| Crystal | Symmetry | Method | Remark | Result |
|---|---|---|---|---|
| Sc6Mn3Ni7Ga2 | C2/m | r2SCAN meta-GGA | - | cell volume V (36 atoms) 526.3 Å³; volume per atom 14.62 Å³ |
| C4H11NO2Te | Pmn21, No. 31 | SevenNet-0+D3(BJ) (machine-learned potential) | doubtful: it relaxed to a cell whose proportions differ from the given one's by over 8% | cell volume V 351.3 Å³; number of atoms in the cell 38 |